Calculated properties

crystal	space group	system	method	remark	result
AlSb<sub>0.745</sub>P<sub>0.255</sub>	F-43m	randomly mixed alloy	r²SCAN+rVV10	-	ΔH<sub>f</sub> -0.3 eV/atom
tetragonal PdNi<sub>2</sub>Sn	P4/mmm	-	GGA-PBEsol	-	lowest zone-centre optic mode frequency (negative when imaginary) 119.7 cm^-1
LaIrO3	Pnma	electrons	r²SCAN+SOC	The undoped crystal's own electrons and holes change the coefficient by 10 μV/K or more up to 10¹⁹ per cm³ at 900 K, and the second set's often at heavier doping and lower temperature too. Those values hang on the gap, and on giving electrons and holes the same relaxation time. r2SCAN usually makes a gap too narrow. HSE06 gives these bands a gap of 2.16 eV	maximum power factor per unit relaxation time (PF/τ) at 300 K 19 ×10¹⁰ W/(m K² s); maximum power factor per unit relaxation time (PF/τ) at 600 K 51 ×10¹⁰ W/(m K² s); maximum power factor per unit relaxation time (PF/τ) at 900 K 76 ×10¹⁰ W/(m K² s)
chalcopyrite magnesium germanium arsenide	-	titanium substituting for magnesium, on 1 of 8 sublattice sites	PBEsol+DMFT	-	largest long-lived d-shell local moment in the paramagnetic state 1.846 μ_B; max. instantaneous d moment 2.157 μ_B
tetragonal Sr<sub>2</sub>RuNbO<sub>6</sub>	P4/mmm	-	HSE	-	theoretical energy band gap 0.0 eV
molybdenite (molybdenum disulfide)	P6<sub>3</sub>/mmc	chlorine interstitial, under the most favorable growth conditions for the defect	r²SCAN+rVV10 with HSE06 band edges	-	defect formation energy ΔH<sub>D</sub>,q (q = +1, E<sub>F</sub> = E<sub>V</sub>) 3.41 eV; defect formation energy ΔH<sub>D</sub>,q (q = -1, E<sub>F</sub> = E<sub>V</sub>) 4.48 eV
Sb<sub>1.875</sub>In<sub>0.125</sub>S<sub>3</sub>	Pnma	randomly mixed alloy	HSE	-	gap from the valence-band maximum to the conduction-band edge at zone-boundary k = (0, 0, 0.5) 1.89 eV; gap from the valence-band maximum to the conduction-band edge at zone-boundary k = (0.5, 0, 0.5) 1.93 eV; E<sub>c</sub>(k ≈ (0.04, 0.28, 0.01)) − E<sub>VBM</sub> 2.08 eV
ZnSiN<sub>2</sub>(010) [Pna2<sub>1</sub>] on TeO<sub>3</sub>(01-12) [R-3c]	-	-	r²SCAN+rVV10	-	W<sub>sep</sub> 3.16 J/m2; shortest interfacial contact distance 1.66 Å; interfacial dipole -2.94 eV
trigonal MgCd<sub>2</sub>Zn<sub>3</sub>Se<sub>6</sub>	P3m1	-	DD-RSH-CAM	-	theoretical widest DOS gap near the Fermi level E<sub>F</sub> 2.367 eV; theoretical E<sub>gap</sub> (HOMO-LUMO) 2.367 eV
P63/mmc Hf3Al3C5(0001) on I-42d AgGaS2(101)	-	-	r²SCAN+rVV10 with HSE06 band edges	this method failed a lab check: a barrier's change between two metals on one substrate	n-type barrier height 0.735 eV; p-type barrier height 1.54 eV
monoclinic Y<sub>2</sub>PtSi<sub>2</sub>	C2/m	-	r²SCAN	metallic, and in good metals electrons carry most of the heat	bulk modulus divided by modulus of rigidity 1.72; speed of sound (longitudinal) 5.25 km s⁻¹; transverse sound velocity 3.00 km s⁻¹; mean sound speed 3.34 km s⁻¹; θ<sub>Debye</sub> 366 K; κ<sub>L</sub>,min 0.85 W/(m K)
hexagonal HfCl<sub>2</sub> (hafnium dichloride)	P6<sub>3</sub>/mmc	-	r²SCAN+D4	-	incompressibility 37 GPa
Cr2(PO4)Br	P21/c	-	r²SCAN+U	-	elastic modulus c<sub>46</sub> -5.5 GPa
tetragonal TbAgTe<sub>2</sub>	P-42<sub>1</sub>m	-	r²SCAN+rVV10 shifted to the HSE06 gap	-	refractive index n (λ → ∞) 3.08; ε<sub>∞</sub> 9.51; 589 nm refractive index 3.76; zero-frequency electronic birefringence Δn(0) 0.088; birefringence value (Δn) at λ = 589 nm 0.091; direct absorption onset at α = 1 μm⁻¹ 1.91 eV
monoclinic NaNd<sub>2</sub>IrO<sub>6</sub>	P2<sub>1</sub>/c	-	HSE	-	ε<sub>∞</sub> 4.80; optical index n 2.19; birefringence 0.135; R (below E<sub>g</sub>) 0.139; optical polarizability 17.3 Å³ per formula unit
orthorhombic Al<sub>2</sub>GeSe<sub>4</sub>	Cccm	-	r²SCAN	-	mean Bader charge on aluminum atoms 2.22 e; mean Bader charge on germanium atoms 0.85 e; mean Bader charge on selenium atoms -1.32 e
monoclinic K<sub>2</sub>Cu<sub>2</sub>PaSe<sub>4</sub>	C2/m	-	r²SCAN+rVV10	-	maximum integrated spin magnetization within an atomic sphere 0.97 μ_B
triclinic CeHf<sub>3</sub>O<sub>8</sub>	P-1	-	r²SCAN	-	average electronic dielectric constant 5.10; average static dielectric constant 23.7; mean polar optical phonon energy 70 meV; mean energy of the phonon modes ⟨E<sub>ph</sub>⟩ 43 meV
triclinic Cu<sub>2</sub>PS<sub>5</sub>	P1	-	r²SCAN+rVV10 shifted to the HSE06 gap	-	theoretical offset of the absorption onset above the band gap 0.11 eV; direct absorption onset at α = 10 μm⁻¹ 1.16 eV; ideal PCE at 0.5 μm absorber thickness (direct transitions only) 29.3 %
amorphous zinc indium oxide (In/(Zn+In) = 0.37)	-	-	r²SCAN+rVV10	a learned potential made the glass	volumetric mass density 6.089 g cm⁻³; modulus of elasticity 97.641 GPa; average cation coordination number 4.576; mean bond length ⟨d⟩ 2.054 Å; formation energy relative to the pure elements -1.619 eV/atom
LaCoIrO6	P312	-	r²SCAN+U	-	formation energy relative to the convex hull 8 meV/atom; ρ<sub>calc</sub> 7.01 g cm⁻³; E<sub>form</sub> (SOC) -1.812 eV/atom
monoclinic Y<sub>5</sub>Ta<sub>2</sub>O<sub>12</sub>	C2/m	(11-2) surface, top layer O, then TaO<sub>4</sub>, O and 2 Y	r²SCAN	-	surface energy 1.0 J/m2
rhombohedral Ni<sub>2</sub>Cu<sub>5</sub>	R-3m	-	PET-OMat-S (machine-learned potential)	-	ΔH<sub>f</sub> 0.0 eV/atom
tetragonal AgCu<sub>2</sub>PS<sub>4</sub>	I-42m	-	r²SCAN	without LO-TO splitting	highest Γ-point phonon frequency 476 cm^-1